First-principles data

With G0W0@r²SCAN, with spin-orbit coupling where it matters, averaged at 300 K, over all directions, we obtain for Li2MgZrO4 (No. 119) a ⟨mh*⟩ (G₀W₀) of 1.51 m_0.
With G0W0@HSE06, with spin-orbit coupling where it matters, averaged at 300 K, over all directions, we obtain for ordered Ga0.75Al0.25Sb (No. 215) (start: HSE06, carriers: holes) a ⟨mh*⟩ (G₀W₀) of 0.311 m_0.